formula  symmetry  theory  result
3R-ScCuO<sub>2</sub>  -  PET-OMat-S (machine-learned potential)  conventional cell volume (hexagonal axes, 12 atoms) 156.7 Å³
Y2ZnSi  P21/m  r²SCAN  conventional cell volume (8 atoms) 183.3 Å³; volume per atom 22.91 Å³